First-principles data

B10 Ba2 H2 Na2 O19 (C2), at T = 300 K
functional: DFT-r2SCAN
force from third-order IFCs as % of that from second-order IFCs at classical thermal displacements: 12
percentage of the inverse lifetime of heat-carrying phonons due to four-phonon collisions: 17
coherence contribution to lattice thermal conductivity in percent: 21

Ag2MgO2 (P41212)
functional: DFT-r2SCAN
mass per unit volume: 6.34 g/cm3
decomposition energy (negative if stable): 43 meV/atom
E_coh per atom: 3.86 eV per atom

Br8 Li5 Na3 (R-3m)
functional: DFT-r2SCAN
calculated direct gap Eg^dir: 5.42 eV

Co2RuO4 (Imm2)
functional: DFT-r2SCAN
largest atomic magnetic moment: 2.35 μB
saturation magnetisation μ_0M_s: 0.00 T
magnetic energy difference ΔE = E_other − EFM (lowest-energy other order): -18 meV per magnetic atom